Task: estimate the DFT (r2SCAN) result for Pd6GaTe in P4/mmm.
Answer: N(E_F) including spin-orbit coupling 0.48 per eV per atom

Q: What does DFT (r2SCAN) give for Ta2Rh3Pt4 in C2/m?
A: The N(E_F) including spin-orbit coupling is 0.98 per eV per atom and the E_coh (SOC) is 6.31 eV per atom.

Q: What does DFT (r2SCAN) give for TiWB in Fmmm?
A: The N(E_F) including spin-orbit coupling is 0.61 per eV per atom and the E_coh (SOC) is 6.67 eV per atom.

Q: What does DFT (r2SCAN) give for Hf4GeP in P4/mcc?
A: The N(E_F) including spin-orbit coupling is 0.32 per eV per atom.

Q: What does DFT (r2SCAN) give for InW3O9 in P6mm?
A: The N(E_F) including spin-orbit coupling is 0.11 per eV per atom.

Q: What does DFT (r2SCAN) give for Ti4WIr5 in P4/mmm?
A: The N(E_F) including spin-orbit coupling is 0.81 per eV per atom and the E_coh (SOC) is 6.58 eV per atom.

Task: estimate the DFT (r2SCAN) result for Ba4InPu3O12 in Im-3m.
Answer: N(E_F) including spin-orbit coupling 0.20 per eV per atom

Task: estimate the DFT (r2SCAN) result for Cr3Si-type Mo3Pt.
Answer: N(E_F) including spin-orbit coupling 0.96 per eV per atom

Q: What does DFT (r2SCAN) give for YIrIn4 in Pmma?
A: The N(E_F) including spin-orbit coupling is 0.33 per eV per atom.

Task: estimate the DFT (r2SCAN) result for BaPt2B in Ima2.
Answer: N(E_F) including spin-orbit coupling 0.47 per eV per atom

Task: estimate the DFT (r2SCAN) result for ScTaCoRu in P4mm.
Answer: N(E_F) including spin-orbit coupling 0.49 per eV per atom and E_coh (SOC) 6.02 eV per atom

Q: What does DFT (r2SCAN) give for Mn2TaAl in P4/mmm?
A: The N(E_F) including spin-orbit coupling is 0.47 per eV per atom and the E_coh (SOC) is 4.58 eV per atom.